Calculated properties

According to r2SCAN, In<sub>5</sub>S<sub>5</sub>Cl [P2<sub>1</sub>/m] has a modulus of elasticity in shear of 19.3 GPa, an elastic modulus of 49.5 GPa, a transverse contraction ratio of 0.28, a mass density of 4.76 g/cm^3, an inverse volume compressibility of 36.1 GPa and a universal elastic anisotropy (A<sub>U</sub>) of 0.76.